compound	symmetry	functional	conventional cell volume [Å³]	number of atoms in the cell
W<sub>4</sub>IrRhAl<sub>6</sub>	P-3m1, no. 164	PET-OMAD-S (machine-learned potential)	171.0	12